HSEsol run on Ba23ZnSb8(BO3)8 (P3m1) finished: magnetic moment = 0.00 μB/formula unit
r²SCAN+rVV10 run on EuB2OF6 (P1) (remark: the magnetic order is undecided) finished: magnetic moment = 7.0 μB/formula unit
r²SCAN+rVV10 run on YPaBr8 (P2/c) finished: magnetic moment = 0.00 μB/formula unit
DFT-r2SCAN run on apatite pentacalcium fluoride triphosphate finished: magnetic moment = 0.00 μB/formula unit